Computed values

When α-P$_{4}$Ru is calculated with r2SCAN, the single-axis rms displacement u$_{rms}$ (Ru, 0 K) is 0.030 angstrom and the single-axis rms displacement u$_{rms}$ (P, 0 K) is 0.042 angstrom.
We ran r2SCAN on monoclinic Ag$_{3}$P$_{2}$S$_{8}$Y (C2/c, No. 15) and found that its hole eff. mass (9° from c) is 2.8 m_e, its hole effective mass m$_{h}$* at 9° from the (100) normal is 3.4 m_e and its hole effective mass along the b axis is 12 m_e.
When rhombohedral Hf$_{3}$MgS$_{6}$ (R$\bar{3}$, No. 148) is calculated with r²SCAN+rVV10, the degree of current spin polarization (negative when minority-spin dominated) is 0.00 %, the r.m.s. velocity on the Fermi surface is 5.72 10⁵ m/s, the minimum plasma frequency over all directions is 0.84 eV, the resistivity scaling figure of merit ρ$_{0}$ × λ is 20.7 10⁻¹⁶ Ω m², the best-axis ρλ product is 14.0 10⁻¹⁶ Ω m² and the ρλ figure of merit along the least favorable axis is 415.8 10⁻¹⁶ Ω m².
When monoclinic AsO$_{3}$Sr (Cm, No. 8) is calculated with HSE06, the calculated E$_{gap}$ is 4.47 eV.
When tetragonal PPd$_{4}$Sb$_{3}$Sr$_{2}$ (P$\bar{4}$m2, No. 115) is calculated with r2SCAN, the imaginary dielectric function ε$_{2}$ (interband only) at 0.5 eV is 82, the imaginary dielectric function ε$_{2}$ (interband only) at 0.75 eV is 48, the imaginary dielectric function ε$_{2}$ (interband only) at 1 eV is 35, the imaginary dielectric function ε$_{2}$ (interband only) at 1.25 eV is 24, the imaginary dielectric function ε$_{2}$ (interband only) at 1.5 eV is 14 and the imaginary dielectric function ε$_{2}$ (interband only) at 2 eV is 7.6.
When tetragonal CoIrMn$_{2}$Rh$_{2}$Si$_{2}$ (P$\bar{4}$m2, No. 115) is calculated with r2SCAN, the net magnetic moment μ is 1.25 μB per atom.
We ran HSE06 on rhombohedral CsTaCl6 (cesium hexachlorotantalate(V)) (R-3, No. 148) and found that its calculated smallest direct gap is 3.687 eV.
When SrMn2(P2O7)2 (P-1) is calculated with r²SCAN+U, the Neel temperature is 21 K, the MFA critical temperature T$_{c}$ is 29 K, the Curie-Weiss temperature θ$_{CW}$ is 11 K, the magnon bandwidth W is 5.3 meV, the maximum magnon velocity is 1.3 km/s and the lowest spin-wave speed c$_{min}$ is 0.58 km/s.
When orthorhombic AuBi$_{2}$Hf$_{5}$ (Pnma, No. 62) is calculated with r²SCAN, with independent particles, the k (film, λ = 193 nm) is 2.36, the real part of the film's complex refractive index at 193 nm is 1.75 and the layer thickness d (OD = 3, λ = 193 nm) is 45 nm.
When La2MgIr4Sb3 (P-4m2) is calculated with r2SCAN, the electric field gradient V$_{zz}$ at La is 6.94 ×10²¹ V/m², the asymmetry parameter η of the La EFG tensor is 0.09, the magnitude of the La quadrupole coupling constant is 34.5 MHz, the position of the highest-frequency peak in the lanthanum NQR spectrum is 7.40 MHz, the electric field gradient V$_{zz}$ at Mg is -0.18 ×10²¹ V/m² and the asymmetry parameter η of the Mg EFG tensor is 0.00.
We ran BLYP on monoclinic NaNiO$_{2}$ (remark: in its own antiferromagnetic order) and found that its net magnetic moment μ is 0.00 μB per atom.
We ran r2SCAN on VAl13 (C2/m) and found that its imaginary dielectric function ε$_{2}$ (interband only) at 3 eV is 21 and its imaginary dielectric function ε$_{2}$ (interband only) at 5 eV is 4.1.